Calculated properties

β-silicon nitride, B at the Si position next to Mg at the Si position (B(Si)–Mg(Si)) by HSE06 hybrid DFT -> metastable transition level above valence band (0/-1) 1.08 eV, metastable transition level below conduction band (0/-1) 4.70 eV, metastable transition level above valence band (-1/-2) 1.06 eV, metastable transition level below conduction band (-1/-2) 4.72 eV